First-principles data

CaBa₂Te₃ in #164, at a temperature of 600 K by r²SCAN+rVV10 => κ_L ∥ a (within one 100 nm grain) 1.5 W/m·K, intragranular κ_lat along the b axis (grain size 100 nm) 1.5 W/m·K, grain-interior phonon thermal conductivity parallel to c at 100 nm grain size 1.6 W/m·K
SrGeRuO₅ in #15, at a temperature of 600 K by DFT (r2SCAN) => κ_L ∥ a (within one 100 nm grain) 2.5 W/m·K, intragranular κ_lat along the b axis (grain size 100 nm) 2.1 W/m·K, grain-interior phonon thermal conductivity parallel to c at 100 nm grain size 2.3 W/m·K
CuLuO₂ in #166, at a temperature of 300 K by DFT (r2SCAN) => κ_L ∥ a (within one 100 nm grain) 8.8 W/m·K, intragranular κ_lat along the b axis (grain size 100 nm) 8.8 W/m·K, grain-interior phonon thermal conductivity parallel to c at 100 nm grain size 9.3 W/m·K
PdZnAgF₆ in #15, at a temperature of 300 K by DFT (r2SCAN) => κ_L ∥ a (within one 100 nm grain) 1.4 W/m·K, intragranular κ_lat along the b axis (grain size 100 nm) 1.6 W/m·K, grain-interior phonon thermal conductivity parallel to c at 100 nm grain size 0.81 W/m·K
Ba2Mg3F10 in C2/m, at 300 K by DFT (r2SCAN) => κ_L ∥ a (within one 100 nm grain) 1.5 W/m·K, intragranular κ_lat along the b axis (grain size 100 nm) 1.7 W/m·K, grain-interior phonon thermal conductivity parallel to c at 100 nm grain size 1.2 W/m·K
Cr₂MnTeO₈ in #65, at a temperature of 600 K by r²SCAN+U => κ_L ∥ a (within one 100 nm grain) 9.8 W/m·K, intragranular κ_lat along the b axis (grain size 100 nm) 8.0 W/m·K, grain-interior phonon thermal conductivity parallel to c at 100 nm grain size 14 W/m·K
CaNi2O4 in P2/c, at 300 K by r²SCAN+U => κ_L ∥ a (within one 100 nm grain) 4.9 W/m·K, intragranular κ_lat along the b axis (grain size 100 nm) 7.1 W/m·K, grain-interior phonon thermal conductivity parallel to c at 100 nm grain size 4.1 W/m·K
FeSeS in #14, at a temperature of 600 K by DFT (r2SCAN) => κ_L ∥ a (within one 100 nm grain) 7.9 W/m·K, intragranular κ_lat along the b axis (grain size 100 nm) 8.4 W/m·K, grain-interior phonon thermal conductivity parallel to c at 100 nm grain size 8.7 W/m·K
NiCs₂P₂S₆ in #14, at a temperature of 300 K by r²SCAN+rVV10 => κ_L ∥ a (within one 100 nm grain) 1.6 W/m·K, intragranular κ_lat along the b axis (grain size 100 nm) 0.51 W/m·K, grain-interior phonon thermal conductivity parallel to c at 100 nm grain size 0.86 W/m·K
ZnNi2O4 in I41/a, at 600 K by r²SCAN+U => κ_L ∥ a (within one 100 nm grain) 6.2 W/m·K, intragranular κ_lat along the b axis (grain size 100 nm) 6.2 W/m·K, grain-interior phonon thermal conductivity parallel to c at 100 nm grain size 6.8 W/m·K
NiCuF₄ in #14, at a temperature of 600 K by r²SCAN+U => κ_L ∥ a (within one 100 nm grain) 3.5 W/m·K, intragranular κ_lat along the b axis (grain size 100 nm) 2.6 W/m·K, grain-interior phonon thermal conductivity parallel to c at 100 nm grain size 2.4 W/m·K
Zn2VN3 in Cmc21, at 600 K by DFT (r2SCAN) => κ_L ∥ a (within one 100 nm grain) 5.7 W/m·K, intragranular κ_lat along the b axis (grain size 100 nm) 5.8 W/m·K, grain-interior phonon thermal conductivity parallel to c at 100 nm grain size 6.7 W/m·K
Ca5FeO6 in C2/m, at 300 K by r²SCAN+U => κ_L ∥ a (within one 100 nm grain) 4.5 W/m·K, intragranular κ_lat along the b axis (grain size 100 nm) 3.7 W/m·K, grain-interior phonon thermal conductivity parallel to c at 100 nm grain size 4.3 W/m·K
Hg₂Ge₂AsP₃ in #5, at a temperature of 300 K by DFT (r2SCAN) => κ_L ∥ a (within one 100 nm grain) 1.1 W/m·K, intragranular κ_lat along the b axis (grain size 100 nm) 1.1 W/m·K, grain-interior phonon thermal conductivity parallel to c at 100 nm grain size 1.2 W/m·K
CrCuSrS₃ in #11, at a temperature of 600 K by DFT (r2SCAN) => κ_L ∥ a (within one 100 nm grain) 0.79 W/m·K, intragranular κ_lat along the b axis (grain size 100 nm) 1.8 W/m·K, grain-interior phonon thermal conductivity parallel to c at 100 nm grain size 0.99 W/m·K
Hf₃InF₁₅ in #167, at a temperature of 600 K by DFT (r2SCAN) => κ_L ∥ a (within one 100 nm grain) 1.6 W/m·K, intragranular κ_lat along the b axis (grain size 100 nm) 1.6 W/m·K, grain-interior phonon thermal conductivity parallel to c at 100 nm grain size 1.9 W/m·K
Ga₄MgO₇ in #15, at a temperature of 600 K by DFT (r2SCAN) => κ_L ∥ a (within one 100 nm grain) 2.4 W/m·K, intragranular κ_lat along the b axis (grain size 100 nm) 2.0 W/m·K, grain-interior phonon thermal conductivity parallel to c at 100 nm grain size 3.6 W/m·K
GdCsS₂ in #166, at a temperature of 600 K by r²SCAN+rVV10 => κ_L ∥ a (within one 100 nm grain) 1.6 W/m·K, intragranular κ_lat along the b axis (grain size 100 nm) 1.6 W/m·K, grain-interior phonon thermal conductivity parallel to c at 100 nm grain size 0.96 W/m·K
β-Tm₂Si₂O₇, at a temperature of 300 K by DFT (r2SCAN) => κ_L ∥ a (within one 100 nm grain) 6.9 W/m·K, intragranular κ_lat along the b axis (grain size 100 nm) 3.7 W/m·K, grain-interior phonon thermal conductivity parallel to c at 100 nm grain size 5.2 W/m·K
CuLiO in #139, at a temperature of 300 K by DFT (r2SCAN) => κ_L ∥ a (within one 100 nm grain) 5.0 W/m·K, intragranular κ_lat along the b axis (grain size 100 nm) 5.0 W/m·K, grain-interior phonon thermal conductivity parallel to c at 100 nm grain size 4.3 W/m·K
ThB₄O₈ in #15, at a temperature of 600 K by DFT (r2SCAN) => κ_L ∥ a (within one 100 nm grain) 3.7 W/m·K, intragranular κ_lat along the b axis (grain size 100 nm) 5.5 W/m·K, grain-interior phonon thermal conductivity parallel to c at 100 nm grain size 5.5 W/m·K
Cu2CdSnTe2S2 in Fmm2, at 300 K by r²SCAN+rVV10 => κ_L ∥ a (within one 100 nm grain) 2.5 W/m·K, intragranular κ_lat along the b axis (grain size 100 nm) 2.1 W/m·K, grain-interior phonon thermal conductivity parallel to c at 100 nm grain size 1.2 W/m·K
AlFeF₆ in #148, at a temperature of 600 K by r²SCAN+U => κ_L ∥ a (within one 100 nm grain) 3.5 W/m·K, intragranular κ_lat along the b axis (grain size 100 nm) 3.5 W/m·K, grain-interior phonon thermal conductivity parallel to c at 100 nm grain size 4.6 W/m·K
FeNaPO₄ in #62, at a temperature of 600 K by r²SCAN+U => κ_L ∥ a (within one 100 nm grain) 1.4 W/m·K, intragranular κ_lat along the b axis (grain size 100 nm) 2.4 W/m·K, grain-interior phonon thermal conductivity parallel to c at 100 nm grain size 1.9 W/m·K